Simulation summary

cubic perovskite CaCsF₃, at a temperature of 300 K / r2SCAN meta-GGA / median free path (heat carriers): 4.4 nm / median speed (heat carriers): 2.9 km/s / median lifetime (heat carriers): 1.1 ps